FeMnF4 (I4_1md) by r²SCAN+U -> formation energy -2.74 eV/atom
ScLiO2 (I4_1/amd) by an optimally tuned hybrid (PBE-based) -> calculated excess of the least direct gap over the band gap, by the optimally tuned hybrid 0.02 eV, tuned share of exact exchange at short range 27.5 %, spread of the Wannier function that it's tuned on 1.06 Å²